Simulation summary

Mn7Co in R-3m by LDA (remark: another spin order may be lower) → total magnetization 26.73 μB per formula unit
PbCs4Se3 in No. 8 by PBE → total magnetization 0.00 μB per formula unit
FeCs2H4 in No. 139 by PBEsol+SOC (remark: another spin order may be lower) → total spin moment per formula unit 2.00 μB
NbV2TiO8 in No. 47 by SCAN (remark: another spin order may be lower) → total magnetic moment 2.89 μB per formula unit
Ag2UBa2S5 in No. 12 by r²SCAN → net magnetic moment 2.0 μB/formula unit
Na3MoF7 in Cm by r2SCAN+U → total magnetic moment 2.00 μB/formula unit
Al3Fe4Mn in No. 123 by r²SCAN (remark: doubtful: it relaxed to a cell whose proportions differ from the given one's by over 8%) → total magnetic moment 11.99 μB/formula unit
ReRbBr5 in No. 12 by r2SCAN+rVV10 (remark: the magnetic order is undecided) → magnetic moment 3.00 μB per formula unit